First-principles data

At the r²SCAN level, ZrVSi2O7 [C2] (↑↓↑↓ spin stacking of (010) planes) (remark: doubtful) shows an energy relative to the ferromagnetic start of -0.37 meV per V atom.